Calculated properties

HSE06 fit to orders, Monte Carlo gives MnGeO₄ (#51) (transition: Curie) (remark: from a model that lacks a coupling along its rows) a Curie temperature from HSE06 energy mapping of 22 K.